HSE06, of the electrons alone, at long wavelengths gives rhombohedral cesium germanium trichloride (R3m, No. 160) a refractive index of 1.777 and a birefringence of 0.044.